When VCo (P4/nmm) is calculated with PBEsol, the density of states within about 0.2 eV of the Fermi level is 1.180 states/eV per atom, the mean Fermi velocity is 1.803 10⁵ m/s, the spin polarisation near the Fermi level is -51.04 % and the largest spin moment on one atom is 0.920 μB.
We ran LDA on PdSn$_2$ (Fm$\bar{3}$m) and found that its density of states within about 0.2 eV of the Fermi level is 0.370 states/eV per atom, its mean Fermi velocity is 9.754 10⁵ m/s, its shear modulus (Hill average) is 23.91 GPa, its Young's modulus (Hill average) is 66.52 GPa, its elastic constant C11 is 138.3 GPa and its elastic constant C12 is 83.73 GPa.
We ran r2SCAN on the (10$\bar{1}$) facet of ordered Ta$_{0.5}$Nb$_{0.5}$O$_2$ (P2$_1$) (remark: may be polar) and found that its surface energy is 1.45 J/m2.
When Sn4TeS3 (Pm) is calculated with r2SCAN + spin-orbit coupling (remark: The undoped crystal's own electrons and holes change the coefficient by 10 μV/K or more up to 10¹⁸ per cm³ at 600 K and up to 10¹⁹ at 900 K, and the second set's often at heavier doping and lower temperature too. Those values hang on the gap, and on giving electrons and holes the same relaxation time. r2SCAN usually makes a gap too narrow. HSE06 gives these bands a gap of 0.66 eV), the undoped Seebeck coefficient (best conducting, 300 K) is 761 μV/K, the undoped Seebeck coefficient (best conducting, 600 K) is 419 μV/K, the undoped Seebeck coefficient (best conducting, 900 K) is 287 μV/K, the undoped Seebeck coefficient (second, 300 K) is -415 μV/K, the undoped Seebeck coefficient (second, 600 K) is -196 μV/K and the undoped Seebeck coefficient (second, 900 K) is -132 μV/K.
We ran r2SCAN+U on FeVSbO$_6$ (P4$_2$nm) (temp. 300 K) and found that its median free path (heat carriers) is 51 nm, its median speed (heat carriers) is 4.0 km/s and its median lifetime (heat carriers) is 9.0 ps.
We ran r2SCAN+rVV10 shifted to the HSE06 gap on PdS$_6$Br$_2$ (P$\bar{1}$) and found that its calculated onset above band gap is 0.31 eV, its onset of direct absorption at 10 per μm is 3.10 eV, its direct absorption at 589 nm is 0.021 per μm and its efficiency of an ideal solar cell 0.5 μm thick by direct absorption is 13.7 %.
When CoP$_3$ (Im$\bar{3}$) is calculated with LDA, the calculated band gap is 0.00 eV. When CoP3 (Im-3) is measured, the band gap is 0.43 eV (skutterudite, 298 K).
We ran r2SCAN on TiW (P4/nmm) and found that its colour CIELAB (L*) is 79, its colour CIELAB (a*) is 0.00, its colour CIELAB (b*) is 4 and its colour CIELAB (C*) is 4.